Calculated properties

## Fe6Ga2B [P-62m]
GGA-PBEsol results
average current spin polarisation with electron–phonon scattering alone: 89 %
maximum current spin polarization in any direction (electron–phonon scattering only): 92 %
magnitude of the average transport spin polarization (electron–phonon scattering only): 89 %
e-ph-limited resistivity at 300 K, minimised over current direction: 14.59 μΩ cm